Computed values

| compound | symmetry | system | method | remark | barrier to splitting adsorbed H2 in r2SCAN [eV] | barrier to splitting gaseous H2 in r2SCAN [eV] | energy of H2's fragments side by side in r2SCAN [eV] | transition-state energy for splitting H2 in r2SCAN [eV] |
|---|---|---|---|---|---|---|---|---|
| Y2Ge5 | Pmmn, orthorhombic | (112) surface plane | DFT (r2SCAN) | on (112), next to Ge and Y | 0.68 | 0.446 | 0.11 | 0.45 |